Sr2Ca3Cr2O7 in Immm by r²SCAN → magnetic moment 0.00 μB per formula unit